orthorhombic Tb2GeB2O8 [Pbcn, no. 60] by r2SCAN meta-GGA -> rms displacement along one axis at 0 K (Tb) 0.031 Å, rms displacement along one axis at 0 K (Ge) 0.034 Å, rms displacement along one axis at 0 K (B) 0.049 Å, rms displacement along one axis at 0 K (O) 0.052 Å
trigonal SnCd2Ge2Te3Se2 [P3m1, no. 156] by r2SCAN meta-GGA -> density 5.76 g/cm³, energy above competing phases 55 meV/atom, cohesive energy 2.83 eV/atom
monoclinic C6H11BrO2 [P21/c, no. 14] by r²SCAN+rVV10 shifted to the HSE06 gap -> onset of direct absorption at 1 per μm 6.57 eV, computed onset above band gap 0.07 eV, onset of direct absorption at 10 per μm 6.67 eV, direct absorption at 589 nm 0.00 per μm, efficiency of an ideal solar cell 0.5 μm thick by direct absorption 0.0 %
orthorhombic Re2VO9 [Cmc21, no. 36] by HSE06 hybrid DFT -> electronic permittivity 3.33, refractive index 1.82, birefringence 0.121, reflectance below the gap 0.085, electronic polarisability 18.6 Å³ per formula unit
cubic RuTa3 [Fm-3m, no. 225], (110) slab, 4.5-Å-thick slab by DFT (PBEsol) -> computed band gap 0.00 eV
tetragonal GaRh4ZrMg2 [P4/mmm, no. 123] by r2SCAN meta-GGA -> states at the Fermi level per eV per atom of its element (Zr 4d) 0.24, states at the Fermi level per eV per atom of its element (Rh 4d) 0.23, states at the Fermi level per eV per atom of its element (Ga 4s) 0.008, states at the Fermi level per eV per atom of its element (Ga 4p) 0.22
LaYO3/PbZr0.75Sn0.25O3 heterojunction, pseudomorphic on PbZr0.75Sn0.25O3(001) by a dielectric-dependent hybrid + spin-orbit coupling -> hole barrier from the first layer into the second -0.654 eV, computed first layer's gap 6.831 eV, computed second layer's gap 3.600 eV
Ba2PdAu3Al4 [P-4m2] by r2SCAN meta-GGA -> elastic constant (C11) 123 GPa, elastic constant (C12) 40.7 GPa, elastic constant (C13) 57.2 GPa, elastic constant (C33) 80.1 GPa, elastic constant (C44) 22.8 GPa, elastic constant (C66) 11.1 GPa
orthorhombic Zn3Sr2O5 [Immm, no. 71] by r2SCAN meta-GGA -> energy above hull 82 meV/atom, cohesive energy 4.32 eV/atom, density 5.80 g/cm³
monoclinic SnY6P3S2 [C2/m, no. 12] by r2SCAN meta-GGA -> interband ε2 (3 eV) 8.7, interband ε2 (5 eV) 7.4
orthorhombic Fe7CoCa2Sr6O24 [Cmm2, no. 35] by HSE06 hybrid DFT -> computed gap of one spin 1.77 eV
orthorhombic CoZr2P [Amm2, no. 38] by r2SCAN meta-GGA -> nearest neighbours (Co–P) 2.39 Å, nearest neighbours (Zr–Co) 2.68 Å, nearest neighbours (Zr–P) 2.71 Å
triclinic C28H24Cl2CuN16O8 [P-1, no. 2] by r²SCAN+rVV10 -> other spins edge below the valence band top 0.14 eV, other spins edge above the conduction band bottom 1.17 eV
orthorhombic YSeS [Immm, no. 71], conduction-band electrons by r²SCAN + spin-orbit coupling (remark: The undoped crystal's own electrons and holes change the coefficient by 10 μV/K or more up to 10¹⁸ per cm³ at 600 K and up to 10¹⁹ at 900 K, and the second set's often at heavier doping and lower temperature too. Those values hang on the gap, and on giving electrons and holes the same relaxation time. r2SCAN usually makes a gap too narrow. HSE06 gives these bands a gap of 1.24 eV) -> Seebeck coefficient at 300 K (doping 1e+18 per cm³) -600 μV/K, Seebeck coefficient at 300 K (doping 1e+19 per cm³) -402 μV/K, Seebeck coefficient at 300 K (doping 1e+20 per cm³) -209 μV/K, Seebeck coefficient at 300 K (doping 1e+21 per cm³) -50 μV/K
rhombohedral RhFe7 [R-3m, no. 166], neutral Fe vacancy (next to 11 Fe and 3 Rh), 32 atoms/cell by DFT (PBEsol) -> density of states within about 0.4 eV of the Fermi level 0.994 states/eV per atom, spin polarisation near the Fermi level 8.32 %, net spin moment of the cell 67.45 μB, largest spin moment on one atom 2.596 μB
MnSc2NpO8 [Cmmm] by r²SCAN+U -> electrons per atom (filled shells, Np 5f) 3.5, band centre from the valence band top (filled shells, Np 5f) -1.91 eV, electrons per atom (filled shells, O 2p) 4.8, band centre from the valence band top (filled shells, O 2p) -2.54 eV
trigonal Pd2MgCaSi2 [P-3m1, no. 164], -0.5% [11-20] uniaxial strain by SCAN+rVV10 -> density of states within about 0.2 eV of the Fermi level 0.376 states/eV per atom
BaYRe4P4 [P4/mmm], at 3 GPa by r²SCAN+rVV10 -> density of states within about 0.2 eV of the Fermi level 0.501 states/eV per atom
tetragonal Rh15MnCr4 [P4/mmm, no. 123] by r2SCAN meta-GGA -> states at the Fermi level 1.06 per eV per atom
TbNiGe3 [Cmmm] by r2SCAN meta-GGA -> elastic constant (C44) 59.2 GPa, elastic constant (C55) 61.7 GPa, elastic constant (C66) 77.2 GPa
hexagonal Ir2Ba3O9 [P63/mmc, no. 194] by r2SCAN meta-GGA -> largest atomic moment 0.96 μB, magnetisation 0.00 T
orthorhombic Cu2Mg5Sr [Immm, no. 71] by r2SCAN meta-GGA -> quadrupole coupling size (Cu) 3.99 MHz, highest NQR line (Cu) 2.15 MHz
ZnV3O7 [Pnma] by r²SCAN+U -> bulk modulus 81 GPa
tetragonal AlCu3Pt4 [I4/mmm, no. 139], -1% isotropic strain within the (001) plane by r2SCAN meta-GGA -> volume 13.6 Å³/atom